Computed values

At the OFR2 level, AgMnSe₂ [R3m] shows a net spin moment of 1.0 μ_B/atom.